First-principles data

Crystal	Symmetry	Functional	Result
orthorhombic AgPuNa2Sb2	No. 26	r2SCAN+rVV10	states at Fermi level with spin-orbit coupling 0.11 per eV per atom
cubic IrLaP	No. 198	DFT (r2SCAN)	states at Fermi level with spin-orbit coupling 0.41 per eV per atom; cohesive energy with spin-orbit coupling 5.89 eV/atom
orthorhombic Ir6TaTi5	No. 71	DFT (r2SCAN)	states at Fermi level with spin-orbit coupling 0.58 per eV per atom; cohesive energy with spin-orbit coupling 6.67 eV/atom
tetragonal MoWNb	No. 107	DFT (r2SCAN)	states at Fermi level with spin-orbit coupling 0.37 per eV per atom
monoclinic GaY4TeSe2	No. 10	r2SCAN+rVV10	states at Fermi level with spin-orbit coupling 0.42 per eV per atom
rhombohedral ordered Hf0.25Zr0.75Mo2	No. 160	DFT (r2SCAN)	states at Fermi level with spin-orbit coupling 0.52 per eV per atom
orthorhombic NbTa3Hf	No. 63	DFT (r2SCAN)	states at Fermi level with spin-orbit coupling 1.32 per eV per atom; cohesive energy with spin-orbit coupling 6.91 eV/atom
tetragonal Sn3In	No. 139	DFT (r2SCAN)	states at Fermi level with spin-orbit coupling 0.43 per eV per atom
tetragonal Sn2InLa5	No. 140	DFT (r2SCAN)	states at Fermi level with spin-orbit coupling 0.65 per eV per atom
Ir3Cu	R-3m	DFT (r2SCAN)	states at Fermi level with spin-orbit coupling 0.75 per eV per atom; cohesive energy with spin-orbit coupling 5.73 eV/atom
tetragonal PtPd2Mo	No. 139	DFT (r2SCAN)	states at Fermi level with spin-orbit coupling 0.60 per eV per atom
monoclinic InSb2Se	No. 8	r2SCAN+rVV10	states at Fermi level with spin-orbit coupling 0.24 per eV per atom